Formula  Space group  Functional  Result
La3SbI3  #214  r²SCAN+rVV10  field gradient Vzz (La) 6.51 ×10²¹ V/m²; field gradient's asymmetry (La) 0.26; quadrupole coupling size (La) 32.4 MHz; highest NQR line (La) 6.90 MHz; field gradient Vzz (Sb) 1.15 ×10²¹ V/m²; field gradient's asymmetry (Sb) 0.00
Ca2Rh2ZnAl  #72  DFT-r2SCAN  field gradient Vzz (Zn) 1.05 ×10²¹ V/m²; field gradient's asymmetry (Zn) 0.01; quadrupole coupling size (Zn) 3.10 MHz; highest NQR line (Zn) 0.929 MHz; field gradient Vzz (Al) -0.93 ×10²¹ V/m²; field gradient's asymmetry (Al) 0.78
In2Ir2O7  Fd-3m  DFT-r2SCAN  field gradient Vzz (In) -11.9 ×10²¹ V/m²; field gradient's asymmetry (In) 0.00; quadrupole coupling size (In) 222 MHz; highest NQR line (In) 36.9 MHz
Ni3Cu  #25  DFT-r2SCAN  field gradient Vzz (Cu) 0.77 ×10²¹ V/m²; field gradient's asymmetry (Cu) 0.51; quadrupole coupling size (Cu) 4.10 MHz; highest NQR line (Cu) 2.13 MHz
W3CoB4  Pmm2  DFT-r2SCAN  field gradient Vzz (Co) 1.96 ×10²¹ V/m²; field gradient's asymmetry (Co) 0.60; quadrupole coupling size (Co) 19.9 MHz; highest NQR line (Co) 4.10 MHz
Th2CoNi  #11  DFT-r2SCAN  field gradient Vzz (Co) -4.98 ×10²¹ V/m²; field gradient's asymmetry (Co) 0.63; quadrupole coupling size (Co) 50.6 MHz; highest NQR line (Co) 10.4 MHz; field gradient Vzz (Ni) 4.81 ×10²¹ V/m²; field gradient's asymmetry (Ni) 0.72
In2MoTeO8  #65  DFT-r2SCAN  field gradient Vzz (In) -4.93 ×10²¹ V/m²; field gradient's asymmetry (In) 0.97; quadrupole coupling size (In) 92.0 MHz; highest NQR line (In) 14.1 MHz; field gradient Vzz (Mo) -5.55 ×10²¹ V/m²; field gradient's asymmetry (Mo) 0.13
La6SbAs2S3  C2/m  r²SCAN+rVV10  field gradient Vzz (Sb) 1.47 ×10²¹ V/m²; field gradient's asymmetry (Sb) 0.70; quadrupole coupling size (Sb) 19.3 MHz; highest NQR line (Sb) 5.36 MHz; field gradient Vzz (As) 1.32 ×10²¹ V/m²; field gradient's asymmetry (As) 0.15
chromium dibromide  #12  r²SCAN+U+rVV10  field gradient Vzz (Cr) -5.28 ×10²¹ V/m²; field gradient's asymmetry (Cr) 0.06; quadrupole coupling size (Cr) 19.2 MHz; highest NQR line (Cr) 9.59 MHz; field gradient Vzz (Br) -12.1 ×10²¹ V/m²; field gradient's asymmetry (Br) 0.31
Ca3Y3MgS8  #166  DFT-r2SCAN  field gradient Vzz (Mg) 0.01 ×10²¹ V/m²
KCe2Se3  #194  r²SCAN+rVV10  field gradient Vzz (K) -1.44 ×10²¹ V/m²; field gradient's asymmetry (K) 0.00; quadrupole coupling size (K) 2.10 MHz; highest NQR line (K) 1.05 MHz
NaAgReCl6  #163  r²SCAN+rVV10  field gradient Vzz (Re) -0.66 ×10²¹ V/m²; field gradient's asymmetry (Re) 0.16; quadrupole coupling size (Re) 31.0 MHz; highest NQR line (Re) 9.25 MHz; field gradient Vzz (Cl) 15.8 ×10²¹ V/m²; field gradient's asymmetry (Cl) 0.35
MnFe  #51  DFT-r2SCAN  field gradient Vzz (Mn) 0.99 ×10²¹ V/m²; field gradient's asymmetry (Mn) 0.06; quadrupole coupling size (Mn) 7.90 MHz; highest NQR line (Mn) 2.37 MHz; field gradient Vzz (Fe) -1.87 ×10²¹ V/m²; field gradient's asymmetry (Fe) 0.03
Sm3Co3Ga  #63  DFT-r2SCAN  field gradient Vzz (Ga) 5.68 ×10²¹ V/m²; field gradient's asymmetry (Ga) 0.89; quadrupole coupling size (Ga) 23.5 MHz; highest NQR line (Ga) 13.2 MHz
CrIr  Cmmm  DFT-r2SCAN  field gradient Vzz (Cr) 0.41 ×10²¹ V/m²; field gradient's asymmetry (Cr) 0.35; quadrupole coupling size (Cr) 1.49 MHz; highest NQR line (Cr) 0.761 MHz
NaGdTeS  R3m  r²SCAN+rVV10  field gradient Vzz (Na) -0.036 ×10²¹ V/m²; field gradient's asymmetry (Na) 0.00; quadrupole coupling size (Na) 0.089 MHz; highest NQR line (Na) 0.045 MHz; field gradient Vzz (Gd) 3.17 ×10²¹ V/m²; field gradient's asymmetry (Gd) 0.01